DFT results

Within r2SCAN, orthorhombic Ba2CdO3 (Immm, orthorhombic) is found to have a lowest zone-center optical phonon frequency (negative if imaginary) of -137.5 1/cm, a ⟨ε∞⟩ of 4.475 and a mean long-wavelength refractive index of 2.115.
orthorhombic In4AlN5 (Imm2, orthorhombic) (-1.2% uniaxial deformation along [010]) was studied in r2SCAN, where its lowest zone-center optical phonon frequency (negative if imaginary) equals 77.45 1/cm.
cubic MgZn3Te4 (P-43m, cubic) ((110) in-plane biaxial strain of -1.5%) was studied in r2SCAN, where its lowest zone-center optical phonon frequency (negative if imaginary) equals 53.83 1/cm, its ⟨ε∞⟩ equals 7.033 and its mean long-wavelength refractive index equals 2.652.
Within HSE06, tetragonal Cs2K2Mg4SbAs3 (I4mm, tetragonal) (+1.5% biaxial (001) strain at constant perpendicular cell length) is found to have a lowest zone-center optical phonon frequency (negative if imaginary) of 48.52 1/cm.
monoclinic Na2TlGaSe6 (Cm, monoclinic) was studied in PET-OMat-S (machine-learned potential), where its lowest zone-center optical phonon frequency (negative if imaginary) equals 16.18 1/cm.
Within PBEsol, monoclinic Ta2Mo2CN3 (Pm, monoclinic) is found to have a lowest zone-center optical phonon frequency (negative if imaginary) of 169.2 1/cm, an e-ph coupling constant of 0.271 and a conduction-electron mean free path at 300 K of 9.279 nm.
rhombohedral In2Ga3N5 (R3m, rhombohedral) was studied in PET-OMAD-S (machine-learned potential), where its lowest zone-center optical phonon frequency (negative if imaginary) equals 57.63 1/cm, its lattice thermal conductivity (κxx + κyy + κzz)/3 at 300 K equals 49.72 W/m·K, its lattice thermal conductivity κ⊥ (normal to c) at 300 K equals 60.52 W/m·K and its directionally averaged lattice thermal conductivity at 300 K without isotope scattering equals 52.60 W/m·K.
Mg2Hg2ZnS5 (R3m) (-0.75% biaxial strain in the (11-20) plane) was studied in r2SCAN, where its lowest zone-center optical phonon frequency (negative if imaginary) equals 18.00 1/cm.
monoclinic Te2SeSO8 (Cm, monoclinic) was studied in r2SCAN, where its lowest zone-center optical phonon frequency (negative if imaginary) equals -82.71 1/cm, its ⟨ε∞⟩ equals 4.217 and its mean long-wavelength refractive index equals 2.054.
Within r2SCAN, tetragonal BeZnGe2As4 (I-4, tetragonal) (sheared by +2.25% between the [100] and [001] axes) is found to have a lowest zone-center optical phonon frequency (negative if imaginary) of 90.35 1/cm.
triclinic CsSnGaF6 (P1, triclinic) (-2.4% uniaxial deformation along [001]) was studied in CAM-B3LYP (remark: doubtful: this method may have relaxed the cell to another structure than the given one), where its lowest zone-center optical phonon frequency (negative if imaginary) equals 20.55 1/cm.
Within LDA, tetragonal HfTiAl2 (P4/mmm, tetragonal) is found to have a lowest zone-center optical phonon frequency (negative if imaginary) of 212.3 1/cm.
tetragonal LaPtGa3 (I4mm, tetragonal) was studied in PBEsol, where its lowest zone-center optical phonon frequency (negative if imaginary) equals 64.85 1/cm, its ab-plane electron-phonon resistivity at 300 K equals 25.93 μΩ cm, its phonon resistivity ρph parallel to c at T = 300 K equals 35.19 μΩ cm, its e-ph coupling constant equals 0.508 and its conduction-electron mean free path at 300 K equals 6.073 nm.
orthorhombic Y2IrSi (Amm2, orthorhombic) (uniaxially strained by +2% along [001], zero transverse strain) was studied in r2SCAN, where its lowest zone-center optical phonon frequency (negative if imaginary) equals 91.14 1/cm.
Within PET-OMat-S (machine-learned potential), orthorhombic NiB (nickel monoboride) (Cmcm, orthorhombic) is found to have a lowest zone-center optical phonon frequency (negative if imaginary) of 203.6 1/cm.
ScSeF (C2/m) was studied in SevenNet-0+D3(BJ) (machine-learned potential), where its lowest zone-center optical phonon frequency (negative if imaginary) equals 77.70 1/cm.